Computed values

Li3Ti3Ir3SnSi2 (space group Imm2), +1.5% isotropic strain within the (100) plane | r2SCAN | atomic volume 14.2 Å3/atom
Y2RhZn6 (space group P-3m1) | r2SCAN | real part of the relative permittivity at 633 nm -5.7 | imaginary dielectric function ε_2(633 nm) 20
HgZnS2 (space group Pmn21), S on Zn's site | DD-RSH-CAM | (2+/+) thermodynamic transition level above the valence band edge 0.06 eV | (2+/+) thermodynamic transition level below the conduction band edge 1.83 eV | (+/0) thermodynamic transition level above the valence band edge 0.71 eV | (+/0) thermodynamic transition level below the conduction band edge 1.18 eV | (0/2-) thermodynamic transition level above the valence band edge 1.61 eV | (0/2-) thermodynamic transition level below the conduction band edge 0.28 eV
Hf3ZrC2Se2 (space group P3m1) | r2SCAN | Hf 5d PDOS at E_F (states/eV/Hf atom) 0.26 | Zr 4d PDOS at E_F (states/eV/Zr atom) 0.34 | C 2p PDOS at E_F (states/eV/C atom) 0.028 | Se 4p PDOS at E_F (states/eV/Se atom) 0.022
B0.946Al0.054N (space group P63/mmc), statistically disordered mixed crystal | HSE06 (remark: The cell didn't keep the structure that is given, since its atoms moved up to 1.0 Å from their sites, so its values are those of a distorted form) | calculated fundamental gap including spin–orbit effects 5.15 eV
TiMn6Sn6 (space group P6/mmm) | r2SCAN | net spin moment 0.00 μB/atom
ilmenite-type CaSnO3, H_i | DD-RSH-CAM (remark: further charges may be stable) | (+/-) thermodynamic transition level above the valence band edge 5.80 eV | (+/-) thermodynamic transition level below the conduction band edge 0.53 eV
Al8SbAs7 (space group F-43m) | r2SCAN | electron-phonon contribution to the band gap temperature coefficient at 300 K (fixed lattice) -0.37 meV/K | band gap ZPR at fixed lattice parameters -76 meV | phonon-induced band gap shift at 300 K (fixed lattice, including zero-point motion) -152 meV